First-principles data

Formula, Symmetry, Theory, Result
monoclinic Na2LiB5P2O14, P21/m, r2SCAN shifted to the HSE06 gap, energy at which direct absorption first reaches 1 per micrometre 8.53 eV; calculated absorption onset energy minus bandgap 1.27 eV; energy at which direct absorption first reaches 10 per micrometre 9.33 eV; optical absorption coefficient for vertical transitions at a wavelength of 589 nm 0.00 per μm; theoretical maximum power conversion efficiency of a 0.5 μm thick solar cell from direct absorption 0.0 %
trigonal InCdTiCl6, P312, PET-OMat-S (machine-learned potential), C44 5.30 GPa; Poisson's ratio (Hill) 0.353; longitudinal sound speed in the polycrystalline material 2.808 km s⁻¹; polycrystalline transverse sound velocity 1.340 km s⁻¹; θD from elastic constants 144.4 K